Crystal & Space group & Case & Method & Remark & Result \\
\hline
cubic CuI(100) on CdSnAs₂(100), lattice match 2 & - & - & r²SCAN+rVV10 with HSE06 band edges & not checked against measurements & VBO (CuI relative to CdSnAs₂) -0.70 eV; CBO (CuI relative to CdSnAs₂) 1.66 eV \\
Sr₂Bi₃ & C2/m, monoclinic & Ge_Bi defect (9-fold site), on 1 of 15 sublattice sites & DFT (PBEsol) & - & ΔE_sub 0.50 eV \\
sodium gallium hydride (NaGaH₄) & F-43m, cubic & - & HSE06 hybrid DFT & - & lowest optical-branch frequency at the BZ center (negative for an imaginary mode) -397.6 cm⁻¹ \\
InB3N2Sb2 & P-4m2 & - & HSE06 hybrid DFT & - & ΔH_f 0.61 eV/atom \\
Pb₆GeO₈ & P6₃mc, hexagonal & gap: HSE06 & the Bethe-Salpeter equation (on r²SCAN's bands, from HSE06's gap) & - & excitation energy of the lowest bright exciton (using the HSE06 band gap) 3.08 eV \\
Rb₂CaHgBr₆ & P2₁/c, monoclinic & - & r²SCAN+rVV10 & - & mean net atomic charge of Rb from Bader analysis 0.86 e; mean net atomic charge of Ca from Bader analysis 1.55 e; mean net atomic charge of Hg from Bader analysis 0.82 e; mean net atomic charge of Br from Bader analysis -0.68 e \\
C₁₀H₁₀N₄O & Cc, monoclinic & - & HSE06 hybrid DFT & - & calculated E_g (direct) 3.29 eV; calculated band gap including spin-orbit coupling 3.29 eV \\
Ni₅Pt₂GaSi₂ & P4/mbm, tetragonal & - & r2SCAN meta-GGA & - & ρλ product along the least favorable axis 37.5 ×10⁻¹⁶ Ω m² \\
CsCr₃V₂Se₈ & C2/m, monoclinic & - & r²SCAN shifted to the HSE06 gap & - & calculated absorption onset relative to the band gap 0.06 eV; photon energy hν at the 10 per micron onset of direct absorption 1.09 eV; direct absorption coefficient at 589 nm 29 per μm; ideal solar cell efficiency for a 0.5 μm thick absorber with direct absorption only 9.4 % \\
NiPtP & Pmn2₁, orthorhombic & - & r2SCAN meta-GGA & - & unscreened plasma energy of the conduction electrons 3.73 eV; smallest principal Drude plasma energy ħω_p 3.24 eV; energy of the lowest plasmon mode 21.61 eV; fraction of incident sunlight absorbed by an opaque specimen 43 %; luminous transmittance of a 10 nm thick film 26 %; hyperbolic spectral bandwidth Δ(ħω) 0.00 eV \\
baddeleyite-type scandium oxyfluoride & - & evaluated at temperature T = 600 K & r2SCAN meta-GGA & - & κ_L along a in a single 100 nm grain 3.0 W/m·K; single-grain lattice thermal conductivity κ_l (b axis, 100 nm grain) 4.1 W/m·K; single-grain lattice thermal conductivity κ_l (c axis, 100 nm grain) 4.6 W/m·K \\
ZnIn2 & Fm-3m & - & r2SCAN meta-GGA & - & imaginary part of the interband dielectric function at 0.5 eV 20; imaginary part of the interband dielectric function at 0.75 eV 16; imaginary part of the interband dielectric function at 1 eV 23; imaginary part of the interband dielectric function at 1.25 eV 62; imaginary part of the interband dielectric function at 1.5 eV 71; imaginary part of the interband dielectric function at 2 eV 17 \\
CoGaTeO₆ & P4₂nm, tetragonal & - & r²SCAN+U & - & DOS effective mass m_d* of the conduction band 1.1 m0; CB effective density of states at 300 K 2.9e+19 cm^-3; ΔE to next CB 0.07 eV; hole effective mass 4.2 m0; effective hole mass for density of states calculations 5.9 m0; effective density of states in the valence band at 300 K 3.6e+20 cm^-3 \\
crystalline Mo₃AlN₄ gate electrode on ZrO₂, with 7 O/nm² at the interface & - & - & r2SCAN meta-GGA & a learned potential made the glass & vacuum work function of the separated metal slab 6.041 eV \\
Co6GeSi & P4/mmm & dilute Zn solute & r2SCAN meta-GGA & - & relaxation volume of Zn on the Si site 2.8 Å³ \\
(12-2)-oriented Li₆Pd₅As surface & P2/m, monoclinic & - & r2SCAN meta-GGA & - & surface energy γ 1.06 J/m² \\
TaTiVZrS₈ & P2/m, monoclinic & - & r²SCAN+D3(BJ) & - & ⟨d_NN⟩ (Zr site, 6-fold coordination) 2.523 Å \\
NaC₂O₃N₂H₃ & P2₁/m, monoclinic & - & r2SCAN meta-GGA & - & gravimetric heat capacity at constant volume (298 K) 1.06 J/g·K \\
ordered Zr₂CSe₀.₅S₀.₅ & P-6m2, hexagonal & - & r2SCAN meta-GGA & - & shear modulus μ 115 GPa; E 280 GPa; Poisson ratio (ν) 0.22; calculated density 6.49 g/cm³; bulk modulus of elasticity 166 GPa; universal anisotropy index (5G_V/G_R + K_V/K_R − 6) 0.08 \\
CuZnAlTe₃ & Cm, monoclinic & - & HSE06 hybrid DFT & - & calculated band-gap energy 1.80 eV \\
baddeleyite-type hafnium oxide & - & Ta_Hf-S_O associate & PBE0 & some electrons of S_O–Ta_Hf(-2) may be the host's own; a level of S_O–Ta_Hf may be missing & (-2/-1) CTL above the VBM 6.02 eV \\
KRbNaBiF₆ & F-43m, cubic & - & HSE06 hybrid DFT & - & calculated band-gap energy 6.28 eV \\
CaAsP & Pm, monoclinic & evaluated at temperature T = 600 K & r2SCAN meta-GGA & - & κ_L along a in a single 100 nm grain 1.1 W/m·K; single-grain lattice thermal conductivity κ_l (b axis, 100 nm grain) 3.0 W/m·K; single-grain lattice thermal conductivity κ_l (c axis, 100 nm grain) 0.95 W/m·K \\
Ga₃AlNSb₃ & Pmm2, orthorhombic & - & r2SCAN meta-GGA & without LO-TO splitting & maximum zone-center phonon frequency (no LO-TO splitting) 363 cm⁻¹ \\